- Y3ScBiTe3 (space group Amm2): r²SCAN cell volume (16 atoms) 462.7 Å³, volume per atom 28.92 Å³
- Cd5HgSe4Te2 (space group P3m1): HSE cell volume (Z = 1) 373.4 Å³, volume per atom 31.12 Å³
- MgCd<sub>7</sub>O<sub>8</sub> (space group Cm): HSE cell volume 501.8 Å³, number of formula units Z 2, volume per atom 15.68 Å³
- Hf<sub>4</sub>FeZn (space group P4/mmm): HSE cell volume 112.6 Å³, number of formula units Z 1
- CaPtAgGe<sub>2</sub> (space group I-4m2): SevenNet-0 (machine-learned potential) cell volume 201.9 Å³, number of formula units Z 2
- VAl (space group P-6m2): revPBE cell volume (Z = 1) 29.64 Å³
- MgCdO<sub>2</sub> (space group P4/mmm): SevenNet-l3i5 (machine-learned potential) cell volume 48.02 Å³, number of formula units Z 1
- Ge3Sn (space group P3m1): GFN1-xTB (tight binding) cell volume 104.5 Å³, number of formula units Z 1, volume per atom 26.14 Å³
- Ti3SiO8 (space group C2/m): CHGNet 0.3.0 (machine-learned potential) cell volume (Z = 2) 238.9 Å³, volume per atom 9.955 Å³
- NaDyCu6O8 (space group Pm-3): r2SCAN+U cell volume 169.8 Å³, number of atoms in the cell 16, volume per atom 10.61 Å³
- W5BP3 (space group P63/mcm): GGA-PBE cell volume (18 atoms) 244.6 Å³
- CaAgBi (space group P6<sub>3</sub>mc): r²SCAN cell volume 159.5 Å³, number of formula units Z 2
- gamma-TiCu (space group P4/nmm): GGA-PBE cell volume 57.93 Å³, number of formula units Z 2, volume per atom 14.48 Å³
- Pt<sub>4</sub>Al<sub>3</sub>GaGe<sub>4</sub> (space group P-43m): r2SCAN+SOC cell volume 208.2 Å³, number of atoms in the cell 12
- In<sub>3</sub>AsSb<sub>2</sub> (space group Imm2): GGA-PBEsol cell volume 385.1 Å³, number of atoms in the cell 12
- Cs<sub>4</sub>BaU<sub>3</sub>O<sub>12</sub> (space group Im-3): r²SCAN cell volume 739.2 Å³, number of atoms in the cell 40
- Pb<sub>4</sub>CdTe<sub>5</sub> (space group I4/m): PET-OMAD-S (machine-learned potential) cell volume (20 atoms) 641.8 Å³
- spinel MgAl<sub>2</sub>S<sub>4</sub>: GGA-PBEsol cell volume 1046 Å³, number of formula units Z 8
- BiOF (space group R-3m): GGA-PBEsol cell volume (hexagonal axes) 274.8 Å³, number of atoms in the cell 18
- double perovskite La<sub>2</sub>MgSnO<sub>6</sub>: PBE0 cell volume (Z = 2) 258.8 Å³, volume per atom 12.94 Å³
- Li<sub>3</sub>Zn (space group P-6m2): MACE-MPA-0 (machine-learned potential) cell volume (Z = 1) 69.57 Å³, volume per atom 17.39 Å³
- Ba<sub>2</sub>MnPdO<sub>6</sub> (space group R-3m): r2SCAN+U cell volume (hexagonal axes, Z = 6) 802.2 Å³
- Nb<sub>6</sub>MoRu (space group Pmmm): GGA-PBEsol cell volume 133.0 Å³, number of atoms in the cell 8
- BaNiGe (space group Pnma): r²SCAN cell volume (12 atoms) 302.5 Å³
- Na2PdC2 (space group P-3m1): HSEsol cell volume (5 atoms) 88.80 Å³
- Dy<sub>2</sub>NCl<sub>3</sub> (space group Pbcn): r2SCAN+rVV10 cell volume 512.4 Å³, number of formula units Z 4, volume per atom 21.35 Å³
- WNbC2 (space group Pmm2): r²SCAN cell volume 43.90 Å³, number of formula units Z 1
- LuFeSi (space group Pnma): HSE cell volume 188.5 Å³, number of formula units Z 4
- 15R-ZnS (space group R3m): r²SCAN cell volume (hexagonal axes) 587.1 Å³, number of atoms in the cell 30
- Cs<sub>3</sub>SF (space group Pm-3m): WC cell volume 173.6 Å³, number of formula units Z 1
- BaSrPt<sub>2</sub>O<sub>6</sub> (space group Pmmn): r²SCAN cell volume 261.6 Å³, number of atoms in the cell 20, volume per atom 13.08 Å³
- PbMg<sub>4</sub>Te<sub>3</sub>Se<sub>2</sub> (space group C2/m): PET-MAD-S 1.6 (machine-learned potential) cell volume 512.5 Å³, number of formula units Z 2, volume per atom 25.62 Å³